r²SCAN predicts that PdF₂ (P2₁/c) has an electron mass (along b) of 4.4 m_e, an electron mass (at 5° from c) of 5.3 m_e and an electron mass (at 5° from the normal to the bc plane) of 36 m_e. r2SCAN+rVV10 gives Tl₄CeSe₄ (C2/m) an electron mass (along b) of 18 m_e. r²SCAN predicts that AcSc(PO4)2 (P-3m1) has an electron mass (in the ab plane) of 0.95 m_e and an electron mass (along c) of 2.4 m_e. r2SCAN+U predicts that LaTi(PO₄)₂ (C2) has an electron mass (at 8° from the normal to the bc plane) of 13 m_e, an electron mass (along b) of 30 m_e and an electron mass (at 8° from c) of 42 m_e. r2SCAN+rVV10 gives Ba₂Ca₂BiSbSe (I4mm) an electron mass (in the ab plane) of 0.20 m_e and an electron mass (along c) of 1.3 m_e. r²SCAN predicts that CsIOF₄ (Pnma) has an electron mass (along a) of 1.7 m_e and an electron mass (along b) of 2.7 m_e. r2SCAN+U gives CdNiSnO₄ (Imma) an electron mass (along c) of 0.26 m_e, an electron mass (along b) of 0.26 m_e and an electron mass (along a) of 0.27 m_e. r²SCAN predicts that Th₂H₂Se₃ (Immm) has an electron mass (along a) of 0.48 m_e, an electron mass (along c) of 1.8 m_e and an electron mass (along b) of 3.0 m_e. r2SCAN+rVV10 predicts that TlCeS₂ (R-3m) has an electron mass (in the ab plane) of 4.8 m_e and an electron mass (along c) of 6.1 m_e. r²SCAN gives Ca₃AlN₃ (Cmce) an electron mass (along c) of 0.75 m_e, an electron mass (along b) of 1.0 m_e and an electron mass (along a) of 6.3 m_e. r2SCAN+U gives Ni5O4(AsO4)2 (C2) an electron mass (at 17° from the normal to the bc plane) of 2.0 m_e, an electron mass (along b) of 5.5 m_e and an electron mass (at 17° from c) of 6.7 m_e. r2SCAN+rVV10 predicts that KSmSe₂ (R-3m) has an electron mass (in the ab plane) of 0.46 m_e and an electron mass (along c) of 0.72 m_e.